DFT results

DFT (r2SCAN) run on C14 Laves phase LuOs2 finished: width of the hyperbolic frequency range = 0.00 eV, mean imaginary dielectric constant ε₂ due to interband transitions at wavelengths of 800 to 2500 nm = 49
DFT (r2SCAN) run on Ni2WZn in No. 123 finished: width of the hyperbolic frequency range = 0.00 eV, mean imaginary dielectric constant ε₂ due to interband transitions at wavelengths of 800 to 2500 nm = 34